Simulation summary

compound; space group; method; result
Fe1 Li4 O6 Zr1; C2; r2SCAN+U; splitting between the top valence band and the next same-spin band 0.90 eV
Ca1 Cr1 F1 Mg1 O4; C2/c; r2SCAN+U; splitting between the top valence band and the next same-spin band 2.09 eV
Ir2 La5 O12; C2/m; r2SCAN; splitting between the top valence band and the next same-spin band 0.30 eV
Ag2 Cl5 Na1; Cmcm; r2SCAN+rVV10; splitting between the top valence band and the next same-spin band 0.09 eV
Cl6 Li1 Pu1 Sr1; P-31c; r2SCAN+rVV10; "splitting between the top valence band and the next same-spin band 0.00 eV; energy spacing ΔE between the α- and β-spin valence-band tops 2.46 eV"
sodium hexafluorocobaltate (Na3CoF6); P2_1/c; r2SCAN+U; splitting between the top valence band and the next same-spin band 0.00 eV
H1 Li2 Mn1 O8 P2; P2_1; r2SCAN+U; splitting between the top valence band and the next same-spin band 0.00 eV
Cd2 O8 Pa1 Pu1; Cmmm; r2SCAN; splitting between the top valence band and the next same-spin band 0.10 eV
Ca1 F1 Mg1 Mn1 O4; C2/c; r2SCAN+U; splitting between the top valence band and the next same-spin band 0.13 eV
Li2NiO2; P-3m1; r2SCAN+U; splitting between the top valence band and the next same-spin band 0.00 eV
FeIn3Ti2O10; P21; r2SCAN+U; splitting between the top valence band and the next same-spin band 0.00 eV
Fe5 O22 P6; P2_1; r2SCAN+U; "splitting between the top valence band and the next same-spin band 0.00 eV; energy spacing ΔE between the α- and β-spin valence-band tops 1.14 eV"